We ran r2SCAN on SrAl$_3$ (space group P6$_3$/mmc) and found that its real dielectric function ε$_1$(633 nm) is -9.4 and its imaginary part of the dielectric constant at a wavelength of 633 nm is 22.
When ScNi4Si3 (space group P4/mmm) is calculated with r2SCAN, the calculated density is 5.78 g/cc, the energy relative to competing phases is 75 meV/atom, the cohesive energy (E$_{coh}$) is 5.22 eV/atom and the density of states at the Fermi energy is 0.74 per eV per atom.
We ran r2SCAN on La$_3$Rh$_4$Ga$_2$Si$_2$ (space group Immm) and found that its ρ × λ (worst axis) is 33.4 ×10⁻¹⁶ Ω m² and its degree of spin polarization of the current is 4 %.
When CaPt$_2$Ge (space group Cmcm) is calculated with r2SCAN, the distance between the nearest platinum and germanium atoms is 2.52 angstrom and the distance between the nearest calcium and germanium atoms is 2.93 angstrom.
When MgLa$_3$Al$_2$ (space group P-3m1) is calculated with r2SCAN, the average DOS within approximately ±0.4 eV of the Fermi level is 0.686 states/eV per atom.
We ran r2SCAN with HSE06 band edges on the H$_\text{i}$ defect in ZrSi$_2$O$_6$ (space group C2/c) (remark: further charges may be stable) and found that its (1+/1-) level relative to the valence band maximum is 4.75 eV and its (1+/1-) level's depth below the conduction band minimum is 2.04 eV.
We ran r2SCAN on KLuO$_2$ (space group R-3m) (at 300 K) and found that its cubic anharmonicity of the forces at classical thermal amplitudes as a percentage of the harmonic term is 18, its % of heat-carrying phonon scattering from 4ph processes is 8 and its percentage of lattice thermal conductivity from wave-like tunnelling is 1.
We ran r2SCAN on Sc$_2$Rh$_{12}$Si$_7$ (space group P-3) and found that its distance between the nearest rhodium and silicon atoms is 2.34 angstrom and its distance between the nearest scandium and silicon atoms is 3.01 angstrom.
When MgNiPtIn (space group F-43m) is calculated with r2SCAN, the nickel 3d occupation number per atom is 9.1, the E$_F$-referenced center of mass of the occupied Ni 3d partial DOS is -1.46 eV, the platinum 5d occupation number per atom is 9.2, the E$_F$-referenced center of mass of the occupied Pt 5d partial DOS is -3.62 eV, the indium 5s occupation number per atom is 1.3 and the E$_F$-referenced center of mass of the occupied In 5s partial DOS is -6.76 eV.
When Cmcm Sr3Sn2O7(100) on Pm-3m PbTiO3(100) is calculated with r2SCAN+rVV10 with HSE06 band edges, the E$_v$(film) - E$_v$(substrate) is -1.10 eV and the E$_c$(film) - E$_c$(substrate) is 0.328 eV.
We ran r2SCAN on Li3Ca2OsO6 (space group C2/m) and found that its hull distance is 30 meV/atom, its cohesive energy (E$_{coh}$) is 5.09 eV/atom, its calculated density is 4.77 g/cc and its formation energy with SOC is -2.248 eV/atom.
When SrCaMgPBi (space group Cmc2$_1$) is calculated with HSE06, the reciprocal of the direction-averaged inverse hole effective mass is 0.326 m_e, the Hill shear modulus is 25.26 GPa, the Hill Young's modulus E$_H$ is 62.42 GPa, the highest Gamma-point phonon wavenumber of the calculated cell is 296.7 cm-1, the polycrystalline Poisson's ratio ν (Hill average) is 0.235 and the longitudinal acoustic velocity (polycrystalline average) is 4.058 km s⁻¹.
We ran PBEsol on BeZnPb2As4 (space group C2) and found that its V/N is 25 A^3/atom.
We ran r2SCAN+rVV10 on the (001) InAs$_2$Se$_6$ surface (space group C2/c) (AsSe-terminated, with Se beneath) and found that its work function φ is 5.6 eV.
We ran r2SCAN on Na$_3$Mn$_3$CrSe$_8$ (space group R-3m) and found that its Drude plasma energy ħΩ_p is 1.96 eV, its root mean square (RMS) electron velocity on the Fermi surface is 3.34 ×10⁵ m/s, its product of resistivity and mean free path is 47.2 ×10⁻¹⁶ Ω m², its lowest plasma frequency ω$_p$ is 1.14 eV, its maximum plasma frequency is 2.26 eV and its ρλ product along the best axis is 36.4 ×10⁻¹⁶ Ω m².
When ZrMnSb (space group P4/nmm) is calculated with WC (remark: doubtful: it includes the strain energy of another functional's geometry), the E$_f$ is -0.3 eV/atom.